First-principles data

Zr8Ta (I4/mmm) | DFT-r2SCAN | imaginary part of the dielectric constant due to interband transitions at 3 eV: 16 | imaginary part of the dielectric constant due to interband transitions at 5 eV: 8.0
Cu2TeI6 (R-3) | r²SCAN+rVV10+SOC | heat of formation: -0.40 eV/atom
YInVCl6 (P-31c) | DFT-HSE06 | largest sphere-integrated V moment magnitude: 2.50 μ_B
Sr5Ge3 (I4/mcm), neutral strontium vacancy, site 4c at 0 0 0, Sr-rich | DFT-r2SCAN | energy of formation with atoms fixed at their unrelaxed positions: 2.34 eV